Compound & Symmetry & Method & Remark & Result \\
\hline
NdOI & P4/nmm & MACE-MPA-0+D3(BJ) (machine-learned potential) & - & volume of the conventional unit cell 147.5 Å³; number of formula units Z 2 \\
orthorhombic SrCuCrAs$_{2}$ & F222 & HSE06 & - & volume of the conventional unit cell (20 atoms) 415.4 Å³ \\
orthorhombic Mo$_{2}$TiVO$_{8}$ & Pmmm & PET-OMat-S (machine-learned potential) & doubtful: it relaxed to a cell whose proportions differ from the given one's by over 8% & volume of the unit cell 134.7 Å³; number of atoms in the cell 12 \\
orthorhombic Mg$_{3}$Se$_{2}$Te & Imm2 & B3LYP & - & volume of the unit cell 352.6 Å³; number of formula units Z 2; volume per atom 29.38 Å³ \\
Ti2CuAl5 & P4/mmm & PET-OMAD-S (machine-learned potential) & - & volume of the conventional unit cell 122.6 Å³; number of atoms in the cell 8; volume per atom 15.32 Å³ \\
hexagonal TaRhGa & P6$_{3}$/mmc & r2SCAN+rVV10 & - & unit cell volume (Z = 2) 89.46 Å³; volume per atom 14.91 Å³ \\
Na2ThAs2 & P-3m1 & PBEsol & - & volume of the conventional unit cell (5 atoms) 129.3 Å³ \\
hexagonal WMoSe$_{3}$S & P$\bar{6}$m2 & r2SCAN+rVV10 & - & volume of the conventional unit cell 239.8 Å³; number of formula units Z 2; volume per atom 19.98 Å³ \\
trigonal Pt$_{2}$ZnGe$_{2}$ & P$\bar{3}$m1 & HSE06 & - & cell volume (5 atoms) 84.16 Å³; volume per atom 16.83 Å³ \\
LaPt & Cmcm & revPBE & - & unit cell volume (Z = 4) 208.6 Å³ \\
L12 NbZn$_{3}$ & Pm$\bar{3}$m & PBE & - & unit cell volume 61.05 Å³; number of atoms in the cell 4 \\
hexagonal VAg$_{2}$ & P6/mmm & LDA & not the ground state; doubtful & conventional cell volume (Z = 1) 45.10 Å³ \\
K2NiF4-type Sr$_{2}$VO$_{4}$ & - & PBE & - & unit-cell volume (Z = 2) 186.7 Å³ \\
tetragonal LaPdRuSn$_{2}$ & I$\bar{4}$m2 & PET-MAD-S 1.6 (machine-learned potential) & - & cell volume V 225.5 Å³; number of atoms in the cell 10; volume per atom 22.55 Å³ \\
orthorhombic ScCoAlGa & Cmc2$_{1}$ & r²SCAN & - & cell volume 247.4 Å³; number of formula units Z 4 \\
VRh & Pm-3m & BLYP & - & unit cell volume (2 atoms) 29.55 Å³ \\
α-PbO2-type SnO2 & Pbcn & HSE06 & - & volume of the unit cell 142.0 Å³; number of formula units Z 4 \\
In7GaWSe7 & P3m1 & r2SCAN+rVV10 & - & unit cell volume 440.6 Å³; number of atoms in the cell 16; volume per atom 27.54 Å³ \\
hexagonal WMoSe$_{4}$ & P$\bar{6}$m2 & PBEsol+D3(BJ) & - & unit cell volume 111.8 Å³; number of formula units Z 1 \\
hexagonal Zr$_{3}$O & P6$_{3}$22 & PBEsol & - & conventional cell volume (8 atoms) 139.4 Å³ \\
Ca4N2HBr & R-3m & PBEsol & - & unit-cell volume (hexagonal axes, Z = 3) 423.8 Å³; volume per atom 17.66 Å³ \\
3R-molybdenum disulfide & R3m & SevenNet-0+D3(BJ) (machine-learned potential) & - & unit-cell volume (hexagonal axes) 154.2 Å³; number of formula units Z 3 \\
cubic Mo$_{3}$Pb & Pm$\bar{3}$n & r²SCAN & - & conventional cell volume 137.1 Å³; number of atoms in the cell 8 \\
trigonal MgZnO$_{2}$ & P3m1 & PBEsol & - & unit cell volume 47.42 Å³; number of formula units Z 1; volume per atom 11.86 Å³ \\